First-principles data

Compound & Symmetry & System & Theory & Remark & Result \\
\hline
Fr2NaInSb2 & Ibam & 121Sb Mössbauer spectrum & r²SCAN+rVV10 & - & isomer shift at Sb nuclei (InSb standard) 0.40 mm/s; signed quadrupole coupling constant (QCC) of Sb 9.46 mm/s; principal component of the electric field gradient at the antimony site -21.6 ×10²¹ V/m²; antimony electric field gradient (EFG) asymmetry parameter 0.09 \\
Ga$_3$PdSr$_2$ & Pmm2, no. 25 & - & r2SCAN meta-GGA & - & cell volume per atom 25.2 Å³/atom \\
Zn$_2$MgSe$_3$ & Cc, no. 9 & Se self-interstitial & r²SCAN with HSE06 band edges & further charges may be stable & E$_{ZPL}$ (electron capture, initial charge +1) 2.42 eV; reorganization energy for electron capture by the q = +1 defect 0.29 eV; mean phonon energy E$_{ph}$ for capture of an electron by the +1 charge state 28 meV; lower limit on the Huang–Rhys factor for electron capture by a center of charge +1 10.5; classical ΔE$_b$ for nonradiative electron capture at charge +1 3.88 eV; emission peak energy for radiative electron capture in charge state +1 2.12 eV \\
Rh$_5$La$_2$P$_2$ & P4/mmm, no. 123 & - & r2SCAN meta-GGA & - & principal component of the electric field gradient at the phosphorus site 5.32 ×10²¹ V/m²; phosphorus electric field gradient (EFG) asymmetry parameter 0.00 \\